We ran DFT (LDA) on Mo1 O6 Rb1 Te1 (P312, No. 149) (uniaxially strained by -0.5% along [0001]) and found that its density of states within about 0.2 eV of the Fermi level is 0.214 states/eV per atom.
We ran DFT (PBEsol) on Nb5Cr4Fe (P4/mmm) and found that its density of states within about 0.2 eV of the Fermi level is 0.750 states/eV per atom, its spin polarisation near the Fermi level is 2.41 %, its shear modulus (Hill average) is 67.93 GPa, its Young's modulus (Hill average) is 184.9 GPa, its elastic constant C11 is 381.4 GPa and its elastic constant C12 is 147.5 GPa.